First-principles data

When C$_{2}$H$_{8}$NO$_{6}$P (P2$_{1}$/c) is calculated with r2SCAN+rVV10, the mean Bader charge on carbon atoms is 0.99 e, the mean Bader charge on hydrogen atoms is 0.48 e, the mean Bader charge on phosphorus atoms is 3.87 e, the mean Bader charge on oxygen atoms is -1.42 e and the mean Bader charge on nitrogen atoms is -1.16 e.
We ran r2SCAN+rVV10 on PbTlLiCl$_{6}$ (P$\bar{3}$1c) and found that its mean Bader charge on lithium atoms is 0.91 e, its mean Bader charge on thallium atoms is 1.41 e, its mean Bader charge on lead atoms is 1.38 e and its mean Bader charge on chlorine atoms is -0.62 e.
When C2H5N4Cl (P21) is calculated with r2SCAN+rVV10, the mean Bader charge on carbon atoms is 0.45 e, the mean Bader charge on hydrogen atoms is 0.37 e, the mean Bader charge on nitrogen atoms is -0.50 e and the mean Bader charge on chlorine atoms is -0.76 e.
When ThCr2Si2-type TbIr2Si2 is calculated with DFT-r2SCAN, the mean Bader charge on terbium atoms is 1.69 e, the mean Bader charge on iridium atoms is -1.61 e and the mean Bader charge on silicon atoms is 0.77 e.